compound	space group	system	functional	result
cubic CaYIn2	Fm-3m, no. 225	-	r²SCAN	formation enthalpy -0.58 eV per atom
orthorhombic Mg2(BO3)F	Pnma, no. 62	vacant Mg site (Vac(Mg)), direct coordinates 0.13 0.25 0.57, Wyckoff symbol 4c	HSE	transition level ε(-1/-2) measured from the VBM 1.69 eV; transition level ε(-1/-2) measured down from the CBM 4.85 eV